First-principles data

ScNbSe4 (space group C2/m)
functional: r2SCAN+rVV10
formation energy: -1.2 eV per atom

Rh2GeAs (space group Pmc2_1)
functional: r2SCAN+rVV10
formation energy: -0.6 eV per atom

La2CoAlO6 (space group P2_1/c), spin polarisation off
functional: r²SCAN
formation energy: -3.1 eV per atom

HfGeVO6 (space group P42nm)
functional: r2SCAN+U
formation energy: -2.7 eV per atom

V2IrCo (space group R-3m)
functional: OFR2
remark: not the ground state; doubtful: it includes the strain energy of another functional's geometry
formation energy: -0.2 eV per atom

ordered TaVSi2As0.5P1.5 (space group I4mm)
functional: r²SCAN
formation energy: -0.5 eV per atom

Sc2GeAt2 (space group R-3m)
functional: rev-vdW-DF2
formation energy: -1.1 eV per atom

TaAlB4 (space group P6/mmm)
functional: rev-vdW-DF2
remark: doubtful: it includes the strain energy of another functional's geometry
formation energy: -0.4 eV per atom